Calculated properties

At the r²SCAN+rVV10 level, La2SnCl2 (P-3m1) shows a hull distance of 24 meV per atom, an E_coh of 4.87 eV atom⁻¹, a crystal density of 5.09 g/cm^3 and a ΔE_f with SOC of -1.961 eV atom⁻¹.
At the HSE06 hybrid DFT level, sulvanite Cu3VS4 (P-43m) shows a computed smallest direct band-gap energy E_g,dir of 2.38 eV.
According to r²SCAN+rVV10, Y5Ge3(0001) grown on Ge2Sb2Te5(0001) has a minimum interfacial distance of 2.98 Å and an interface dipole potential of -2.19 eV.
According to r2SCAN meta-GGA, Mn11Pd21 (P4/mmm) (calculated at 300 K) has a median mean free path of heat carriers of 16 nm, a thermal-conductivity-weighted median phonon group velocity of 2.6 km s⁻¹ and a median heat-carrier lifetime of 5.5 ps.
At the DFT (PBEsol) level, EuSe2 (I4/mmm) shows an enthalpy of formation of -1.48 eV atom⁻¹.
At the r2SCAN meta-GGA level, K3Ra2AmO6 (C2/m) shows a hull distance of 0.0 meV per atom, an E_coh of 4.35 eV atom⁻¹, a crystal density of 6.28 g/cm^3 and a ΔE_f with SOC of -2.330 eV atom⁻¹.
According to HSE06 + spin-orbit coupling, electrons in Mg2Cd2TeSe3 (C2) has a S at carrier concentration 1e+18 cm⁻³ and T = 900 K of -415 μV K⁻¹, a S at carrier concentration 1e+19 cm⁻³ and T = 900 K of -224 μV K⁻¹ and a S at carrier concentration 1e+20 cm⁻³ and T = 900 K of -80 μV K⁻¹.
According to r2SCAN meta-GGA, Sc3PtZn2 (P-3m1) has an Eliashberg coupling constant λ of 0.53, a Σλ_ν/λ for the three lowest phonon branches (ν = 1–3) of 51 %, a critical temperature for superconductivity of 0.97 K, a superconducting Tc from anisotropic theory of 1.2 K, a McMillan T_c of 1.2 K and a critical temperature T_c estimated with the Allen–Dynes equation of 1.2 K.
At the r2SCAN meta-GGA level, TlCu2S2 (I4/mmm) shows a ρλ product along the least favorable axis of 53.7 ×10⁻¹⁶ Ω m².
According to DFT (PBEsol), BaTaO3 (Pm-3m) has a DOS near E_F (about ±0.2 eV) of 0.229 states/eV per atom.
According to r2SCAN meta-GGA, Sr3PtAu3 (C2/m) has a strontium 4d density of states at the Fermi energy per eV per strontium atom of 0.40, a platinum 5d density of states at the Fermi energy per eV per platinum atom of 0.20 and a gold 5d density of states at the Fermi energy per eV per gold atom of 0.049.
At the r²SCAN+rVV10 level, C13H15FN2O3 (P-1) shows a nearest-neighbour C–H distance of 1.08 Å, a nearest-neighbour O–N distance of 1.22 Å, a nearest-neighbour C–O distance of 1.24 Å, a nearest-neighbour C–N distance of 1.35 Å, a distance between nearest carbon atoms of 1.38 Å and a nearest-neighbour C–F distance of 1.44 Å.